DFT results

[r²SCAN] orthorhombic TiMoRuIr₅ in Pmm2: unit-cell volume = 114.9 Å³, number of atoms in the cell = 8, volume per atom = 14.36 Å³
[PET-OMAD-S (machine-learned potential)] tetragonal TiNbC₂ in P4/mmm: cell volume V = 41.96 Å³, number of formula units Z = 1